Li$_2$MgHfS$_4$ in No. 119 was studied in phonons at Γ and the response to a field (r²SCAN+rVV10), where its ε$_s$ (AMSET input) equals 42.6 and its effective polar-optical-phonon (POP) energy equals 34 meV. scheelite-type rubidium pertechnetate (temperature: 900, bands: hse06, carriers: electrons, doping: 19) was studied in phonons at Γ and the response to a field (r²SCAN), where its ε$_s$ (AMSET input) equals 5.1 and its effective polar-optical-phonon (POP) energy equals 21 meV. Within phonons at Γ and the response to a field (r²SCAN+rVV10), TlIn$_5$S$_7$ in No. 11 is found to have an ε$_s$ (AMSET input) of 25.0 and an effective polar-optical-phonon (POP) energy of 25 meV.